{"compound": "Ag₂Al₂Se₃S", "space_group": "C2", "method": "DFT-r2SCAN", "high-frequency dielectric constant ε_∞": 5.89, "ionic dielectric constant ε_ion": 2.44, "refraction index": 2.43, "birefringence δ": 0.080, "reflectance R (hν < E_g)": 0.174, "electronic polarizability volume [Å³ per formula unit]": 28.0}
{"compound": "MgHfS₃", "space_group": "R3c", "method": "GW (G0W0@r2SCAN)", "calculated VBM–CBM gap [eV]": 3.00}